First-principles data

formula & symmetry & theory & result \\
\hline
Na2HoTmS4 & P2/m & DFT (r2SCAN) & electron mass (at 4° from the normal to the ab plane) 0.75 m_e; electron mass (across that direction) 0.50 m_e \\
WMo$_2$Te$_4$Se$_2$ & No. 156 & r2SCAN+rVV10 & electron mass (in the ab plane) 0.46 m_e \\
NiMn$_5$O$_4$(BO$_3$)$_2$ & No. 26 & r2SCAN+U & electron mass (along b) 1.4 m_e; electron mass (along a) 9.0 m_e \\
K$_2$Tl$_3$GaBr$_6$ & No. 12 & r2SCAN+rVV10 & electron mass (along b) 0.33 m_e; electron mass (along c) 0.35 m_e; electron mass (normal to the bc plane) 1.2 m_e \\
CsTl$_2$InF$_6$ & No. 166 & DFT (r2SCAN) & electron mass (in the ab plane) 0.69 m_e; electron mass (along c) 0.83 m_e \\
CsAu(IO$_3$)$_4$ & No. 5 & DFT (r2SCAN) & electron mass (at 6° from a) 2.5 m_e; electron mass (at 6° from the normal to the ab plane) 16 m_e; electron mass (along b) 19 m_e \\
TlPaWO$_6$ & No. 74 & DFT (r2SCAN) & electron mass (along a) 0.67 m_e; electron mass (along c) 0.96 m_e; electron mass (along b) 1.8 m_e \\
Eu$_2$Re$_6$S$_{11}$ & No. 167 & DFT (r2SCAN) & electron mass (in the ab plane) 4.2 m_e; electron mass (along c) 3.7 m_e \\
SrGaTaO$_5$ & No. 15 & DFT (r2SCAN) & electron mass (at 11° from c) 0.59 m_e; electron mass (along b) 1.0 m_e; electron mass (at 11° from the normal to the bc plane) 1.2 m_e \\
SiAsS3 & C2/m & r2SCAN+rVV10 & electron mass (at 3° from a) 0.34 m_e; electron mass (along b) 2.9 m_e; electron mass (at 3° from the normal to the ab plane) 3.4 m_e \\
FrNiP$_3$O$_9$ & No. 155 & r2SCAN+U & electron mass (in the ab plane) 30 m_e; electron mass (along c) 24 m_e \\
Mg14CoVO16 & Pmmm & r2SCAN+U & electron mass (along c) 4.6 m_e \\